Calculated properties

tetragonal Y3ScPt12 (P4/mmm) | r2SCAN | unit-cell volume (16 atoms) 269.3 Å³ | volume per atom 16.83 Å³
monoclinic RbCdSbBr2Cl4 (C2) | PET-OMat-S+D3(BJ) (machine-learned potential) | unit-cell volume (18 atoms) 602.1 Å³ | volume per atom 33.45 Å³
monoclinic LaHSe2 (P2_1/m) | r2SCAN | cell volume 201.9 Å³ | number of atoms in the cell 8
rhombohedral GdY2Ni9 (R-3m) | r2SCAN | cell volume (hexagonal axes, 36 atoms) 509.8 Å³ | volume per atom 14.16 Å³
antiperovskite La3InC | r2SCAN | cell volume V (5 atoms) 144.9 Å³ | volume per atom 28.98 Å³
trigonal CsMgBiBr6 (P312) | HSE06 | cell volume V (9 atoms) 370.1 Å³
orthorhombic BaS3 (Aea2) | vdW-DF3-opt2 | cell volume 442.6 Å³ | number of formula units Z 4
orthorhombic SrMgSn (Pnma) | r2SCAN | unit cell volume 354.5 Å³ | number of formula units Z 4
monoclinic Ba3SrMg2Si4O14 (Cm) | HSE06 | cell volume 714.6 Å³ | number of formula units Z 2
orthorhombic BaY2AgAu2In3 (Amm2) | r2SCAN | cell volume V 448.4 Å³ | number of atoms in the cell 18
tetragonal Ti4Al3Bi (P4/nmm) | r²SCAN+rVV10 | unit cell volume (Z = 2) 301.3 Å³
tetragonal MnSn2 (I4/mcm) | PET-OMat (a learned potential that was trained on PBE), at its own relaxed structure and not DFT's | unit cell volume (12 atoms) 232.2 Å³
SrAgZn2In (Imm2) | r2SCAN | cell volume V (10 atoms) 226.8 Å³
calcite-type FeBO3 (R-3c) | r2SCAN | volume of the unit cell (hexagonal axes, Z = 6) 268.2 Å³
Cs2AgInCl6 double perovskite | AM05 | volume of the conventional unit cell (Z = 4) 1158 Å³
rock-salt TaC (Fm-3m) | r2SCAN | volume of the unit cell (8 atoms) 89.15 Å³
W2GeSi3 (Pm) | PBEsol | volume of the conventional unit cell 165.1 Å³ | number of atoms in the cell 12 | volume per atom 13.76 Å³
orthorhombic CsAgBr2 (Cmcm) | r²SCAN+rVV10 | unit-cell volume 528.3 Å³ | number of formula units Z 4
trigonal Ti3S5Se (P3m1) | HSE06+D3(BJ) | unit cell volume 165.9 Å³ | number of formula units Z 1
TaNb3W2Zn2 (I4mm) | PBEsol | unit cell volume 257.8 Å³ | number of formula units Z 2
Sb2Si2O7 (C2/m) | BEEF-vdW | volume of the conventional unit cell (Z = 2) 305.4 Å³
hexagonal Pt3Pd (P6_3/mmc) | r²SCAN+D3(BJ)-ATM | conventional cell volume (Z = 2) 121.3 Å³
tetragonal InAlSb2 (P-4m2) | PBEsol | unit cell volume 126.1 Å³ | number of formula units Z 1
tetragonal MgNiO2 (I4_1/amd) | rigid-ion Morse (force field) (remark: not the ground state) | unit cell volume 149.7 Å³ | number of atoms in the cell 16
BaTaNO2 (P4/mmm) | r2SCAN | volume of the conventional unit cell (Z = 1) 69.19 Å³
monoclinic Cs2PuO2Br4 (C2/m) | MACE-MPA-0 (machine-learned potential) | unit cell volume (Z = 2) 679.9 Å³
Pb3Ga3SbSi2O14 (P321) | r2SCAN | cell volume V 308.7 Å³ | number of atoms in the cell 23
monoclinic GeCSe4 (C2/m) | PBEsol | unit cell volume 633.4 Å³ | number of formula units Z 4
wurtzite-derived Mg2SbN3 (Cmc21) | HSE06 | cell volume V 322.1 Å³ | number of atoms in the cell 24
Be2Si (Fm-3m) | PBE | conventional cell volume 147.5 Å³ | number of atoms in the cell 12 | volume per atom 12.29 Å³
Pb2HfSnO6 (Pmm2) | PET-OMAD-S (machine-learned potential) | unit cell volume 138.8 Å³ | number of formula units Z 1
Sr2Mo2CP2 (C2/m) | r2SCAN | volume of the unit cell (14 atoms) 282.1 Å³